DFT results

crystal	space group	method	depth of the in-gap state of the self-trapped hole [eV]	energy gain upon hole self-trapping [eV]
potassium metathiosilicate	No. 12	DFT-r2SCAN	1.24	0.40